crystal; space group; system; theory; remark; result
CuTmGe; P6_3/mmc, no. 194; -; DFT (r2SCAN); -; "CIELAB lightness L* 79; colour parameter a* 1; b* (CIELAB color) 17; C*ab 17"
CuPtPdGe; F-43m, no. 216; -; DFT (r2SCAN); -; "real part of the dielectric constant at a wavelength of 633 nm -6.6; optical dielectric constant (imaginary part, 633 nm) 10"
Nb2Zr4B3C; C2; -; DFT (r2SCAN); -; lowest zone-center optical phonon frequency (negative if imaginary) 133.8 cm⁻¹
ZnAlSbTe; R3m; -; hybrid DFT (HSE06); -; "ε_inf 8.64; RI 2.94; optical birefringence 0.020; R (below Eg) 0.242; electronic polarizability 19.7 Å³ per formula unit"
Ti3CsF9; C2/m, no. 12; -; r2SCAN+U; -; "shortest Ti–F bond length 1.98 Å; shortest Cs–F bond length 3.29 Å"
Cs2PoBr6; Fm-3m, no. 225; -; DFT (r2SCAN); -; ΔHf -1.45 eV atom⁻¹
AuSrSbSe3; P2_1/m, no. 11; -; r2SCAN+rVV10; -; "ε2 at 0.5 eV excluding the intraband (Drude) term 26; ε2 at 0.75 eV excluding the intraband (Drude) term 6.5; ε2 at 1 eV excluding the intraband (Drude) term 3.1; ε2 at 1.25 eV excluding the intraband (Drude) term 3.2; ε2 at 1.5 eV excluding the intraband (Drude) term 4.6; ε2 at 2 eV excluding the intraband (Drude) term 6.7"
ZnSnF4; P-1; electrons; HSE06 with spin–orbit coupling; -; "thermopower at 900 K for a doping level of 1e+18 cm⁻³ -611 μV K⁻¹; thermopower at 900 K for a doping level of 1e+19 cm⁻³ -414 μV K⁻¹; thermopower at 900 K for a doping level of 1e+20 cm⁻³ -227 μV K⁻¹; thermopower at 900 K for a doping level of 1e+21 cm⁻³ -113 μV K⁻¹"
Ba2YbB2O6Cl(001) slab; P2_1/m, no. 11; outermost layer Ba, subsurface Cl, from the bulk band edges; DFT (r2SCAN); -; surface EA 3.61 eV
AlBN2; Pmc2_1, no. 26; at p = 6 GPa; DFT (r2SCAN); -; "lowest zone-center optical phonon frequency (negative if imaginary) 264.4 cm⁻¹; lattice thermal conductivity at 300 K, averaged over x, y and z 82.43 W/m·K; κl,avg (300 K, no isotope scattering) 83.99 W/m·K"
InSb2Se; C2/m, no. 12; -; DFT (r2SCAN); -; "root mean square Fermi velocity 5.66 10⁵ m/s; plasma frequency for light polarized along a 3.20 eV; plasma frequency ωp along b 2.12 eV; plasma frequency along the c axis 1.82 eV; Drude plasma frequency anisotropy ratio at the r2SCAN level (largest over second largest of the three axes) 1.5"
orthorhombic CaGeO3 perovskite; -; n-type carriers; r2SCAN with spin–orbit coupling; -; "thermopower at 900 K for a doping level of 1e+18 cm⁻³ -549 μV K⁻¹; thermopower at 900 K for a doping level of 1e+19 cm⁻³ -352 μV K⁻¹; thermopower at 900 K for a doping level of 1e+20 cm⁻³ -168 μV K⁻¹"
CuLaSb; P6_3/mmc, no. 194; -; PET-OMat-S (machine-learned potential); -; "C44 51.66 GPa; VRH Poisson's ratio 0.253; isotropic aggregate VP 4.229 km s⁻¹; isotropic aggregate VS 2.432 km s⁻¹; Debye temperature ΘD from the average sound velocity 275.8 K"
ZrSiC2; Pmm2, no. 25; -; rev-vdW-DF2; -; calculated band gap Eg 0.00 eV
In5RhY; P4/mmm, no. 123; -; DFT (r2SCAN); -; "ε2 at 0.5 eV excluding the intraband (Drude) term 34; ε2 at 0.75 eV excluding the intraband (Drude) term 32; ε2 at 1 eV excluding the intraband (Drude) term 30; ε2 at 1.25 eV excluding the intraband (Drude) term 25; ε2 at 1.5 eV excluding the intraband (Drude) term 26; ε2 at 2 eV excluding the intraband (Drude) term 26"
Mg3SrSi2; C2/m, no. 12; -; HSE06 with spin–orbit coupling; -; "relaxation-time-normalized electrical conductivity of the undoped crystal along its most conductive axis at 300 K 190 ×10¹⁸ per Ω m s; relaxation-time-normalized electrical conductivity of the undoped crystal along its most conductive axis at 600 K 190 ×10¹⁸ per Ω m s; relaxation-time-normalized electrical conductivity of the undoped crystal along its most conductive axis at 900 K 180 ×10¹⁸ per Ω m s; undoped electrical conductivity over relaxation time along the second principal axis at 300 K 190 ×10¹⁸ per Ω m s; undoped electrical conductivity over relaxation time along the second principal axis at 600 K 180 ×10¹⁸ per Ω m s; undoped electrical conductivity over relaxation time along the second principal axis at 900 K 160 ×10¹⁸ per Ω m s"
BaSnH2Cl8; P-1; -; r2SCAN+rVV10; -; "EFG tensor eigenvalue Vzz for Ba -11.3 ×10²¹ V/m²; electric field gradient asymmetry η at the barium nucleus 0.09; size of the Ba NMR quadrupolar coupling CQ 64.3 MHz; highest pure quadrupole resonance frequency of barium 32.2 MHz; EFG tensor eigenvalue Vzz for Sn 6.83 ×10²¹ V/m²; electric field gradient asymmetry η at the tin nucleus 0.77"
glassy (La2O3)0.399(HfO2)0.601; -; -; r2SCAN+rVV10; a learned potential made the glass; "constant-volume specific heat (harmonic approximation, 500 K) 0.340 J/(g K); constant-volume specific heat (harmonic approximation, 600 K) 0.348 J/(g K)"
HfRb2As2S6; P-3, no. 147; -; r2SCAN+rVV10; -; "mh* (ab plane) 1.2 m₀; effective mass of holes in the c direction 15 m₀"
Li2Ca2US6; C2/m; -; DFT (r2SCAN); -; "size of the Ca NMR quadrupolar coupling CQ 1.00 MHz; highest pure quadrupole resonance frequency of calcium 0.214 MHz; EFG tensor eigenvalue Vzz for U 6.95 ×10²¹ V/m²; electric field gradient asymmetry η at the uranium nucleus 0.68"
NiSi(101)/Si(111) interface with Sn substituted for Si; -; 1.95×10¹⁴ cm⁻²; DFT (r2SCAN); "an idealized interface; this method failed its lab check"; "Schottky barrier height for electrons 0.34 eV; φB,p 0.44 eV"
Pd5ZrAs; P4/mmm, no. 123; -; DFT (r2SCAN); -; "reflection dip wavelength λ_dip 400 nm; reflectance at the dip minimum 46 %"
Y3Cu2B2N3; I4/mmm; -; DFT (r2SCAN); -; ΔHf -1.21 eV atom⁻¹
Co3HfB2; P6/mmm, no. 191; in the VCo3B2 lattice; hybrid DFT (HSE06); -; "near-Fermi-level density of states (DOS, window half-width ≈ 0.2 eV) 0.168 states/eV per atom; degree of spin polarisation around EF 50.95 %; highest spin moment of any atom 0.478 Bohr magnetons"